Ti4Mo3Pd [Pmmm, orthorhombic]; r2SCAN meta-GGA; mean Bader basin volume (Ti): 10.4 Å³; mean Bader basin volume (Mo): 20.8 Å³; mean Bader basin volume (Pd): 21.1 Å³